## PdPb₂Cl₆ in P2₁/c, monoclinic, evaluated at temperature T = 300 K
r²SCAN+rVV10 results
median heat-carrier MFP: 14 nm
median group speed of heat-conducting phonon modes: 1.4 km/s
median relaxation time of heat-carrying phonons: 8.4 ps